DFT results

## Gd4Se4Te3 [C2/m, no. 12]
r²SCAN+rVV10 shifted to the HSE06 gap results
refractive index along the b axis at 589 nm: 3.06
principal refractive index at 589 nm (axis inclined 53° to c): 3.11
589 nm refractive index along an indicatrix axis inclined at 37° to a: 3.43

## AgPdCrO4 [Imma]
r²SCAN+U results
maximum spin moment within an atomic sphere: 2.40 Bohr magnetons
ΔE (lowest non-altermagnetic order minus lowest altermagnetic order): -11 meV per magnetic atom